At the r²SCAN level, LuTiN2 [R-3m, no. 166] shows a magnetic moment of 0.00 μB per formula unit.
At the PBE level, Ca2PtBi [P4/mmm] shows a magnetic moment of 0.00 μB per formula unit.
According to r²SCAN, zinc-blende BeS [F-43m] has a magnetic moment of 0.00 μB per formula unit.
According to r²SCAN, FeGaB [Cmmm, no. 65] has a magnetic moment of 0.00 μB per formula unit.
According to r²SCAN+rVV10, ThNiSi [I4_1md, no. 109] has a magnetic moment of 0.00 μB per formula unit.
At the r²SCAN level, kagome Fe3Sn2 shows a magnetic moment of 7.33 μB per formula unit.
According to r²SCAN+rVV10, C4H8CuN4O8 [C2/c, no. 15] has a magnetic moment of 0.00 μB per formula unit.
At the vdW-DF-cx level, GeTcS3 [P2_1/c, no. 14] shows a magnetic moment of 0.00 μB per formula unit.